Calculations on FeCo<sub>4</sub>Ge<sub>3</sub> (#123) with r²SCAN yield a unit cell volume (8 atoms) of 95.93 Å³. With HSE06, we obtain for GdZnPO (#166) a volume of the unit cell (hexagonal axes) of 407.3 Å³ and a number of atoms in the cell of 24. With revPBE+D3, we obtain for half-Heusler MnIrSn a unit cell volume of 223.9 Å³ and a number of atoms in the cell of 12. With r²SCAN, we obtain for NbMn4In (F-43m) a volume of the unit cell of 354.5 Å³ and a number of formula units Z of 4. With rVV10, we obtain for Al<sub>3</sub>N<sub>2</sub>As (#155) a unit cell volume (hexagonal axes, 36 atoms) of 736.4 Å³. Calculations on SnGe<sub>2</sub>S<sub>3</sub> (#11) with r²SCAN+rVV10 yield a unit-cell volume (Z = 2) of 273.7 Å³ and a volume per atom of 22.81 Å³. Calculations on SiClF2 (P-1) with r²SCAN+rVV10 yield a unit cell volume of 303.7 Å³ and a number of formula units Z of 4. With optPBE-vdW, we obtain for MgV<sub>2</sub>Cl<sub>6</sub> (#12) (remark: not the ground state) a unit cell volume of 401.6 Å³, a number of atoms in the cell of 18 and a volume per atom of 22.31 Å³. With r²SCAN, we obtain for SnGeSi<sub>2</sub> (#24) a unit cell volume of 383.5 Å³ and a number of formula units Z of 4. With PET-MAD-S 1.6 (machine-learned potential), we obtain for B8 BaO a cell volume of 82.41 Å³ and a number of atoms in the cell of 4. Calculations on VRuPtAu (Pmmm) with OFR2 (remark: doubtful) yield a conventional cell volume (Z = 1) of 58.30 Å³. With rVV10, we obtain for C<sub>4</sub>H<sub>4</sub>N<sub>8</sub>O<sub>2</sub> (#14) a unit-cell volume of 356.1 Å³, a number of atoms in the cell of 36 and a volume per atom of 9.893 Å³. Calculations on Ba<sub>24</sub>Sr<sub>11</sub>GaO<sub>36</sub> (#6) with r²SCAN0 yield a cell volume (Z = 1) of 1416 Å³ and a volume per atom of 19.66 Å³. Calculations on Ti<sub>4</sub>C<sub>2</sub>SSe (#187) with r²SCAN+D3(BJ)-ATM yield a conventional cell volume of 102.4 Å³ and a number of formula units Z of 1. Calculations on Na2MnSnI6 (R3) with HISS yield a cell volume V (hexagonal axes, 30 atoms) of 1127 Å³. With HISS, we obtain for CoNi<sub>8</sub>CuSn<sub>2</sub> (#156) (remark: doubtful: the cell isn't fully relaxed) a volume of the unit cell (12 atoms) of 151.0 Å³. With MACE-MPA-0 (machine-learned potential), we obtain for YLaSiGeO<sub>7</sub> (#1) a volume of the conventional unit cell of 160.9 Å³ and a number of formula units Z of 1. With PBEsol, we obtain for WRe<sub>2</sub>N (#187) a unit cell volume (8 atoms) of 98.96 Å³. With r²SCAN, we obtain for CoNi<sub>2</sub>Al<sub>3</sub>Si<sub>4</sub> (#139) a unit cell volume of 526.0 Å³ and a number of formula units Z of 4. Calculations on TaV<sub>6</sub>N<sub>7</sub> (#148) with GFN1-xTB (tight binding) yield a unit cell volume (hexagonal axes) of 322.2 Å³ and a number of formula units Z of 3. With r²SCAN+rVV10, we obtain for ScIBr<sub>2</sub> (#12) a unit cell volume (16 atoms) of 528.3 Å³. With LDA, we obtain for Li<sub>2</sub>In (#63) a conventional cell volume (12 atoms) of 204.4 Å³. Calculations on LiPd2Sn (Fm-3m) with PBEsol yield a unit cell volume of 244.5 Å³, a number of formula units Z of 4 and a volume per atom of 15.28 Å³. Calculations on KLaBi (#139) with PBE yield a cell volume V of 504.6 Å³, a number of atoms in the cell of 12 and a volume per atom of 42.05 Å³.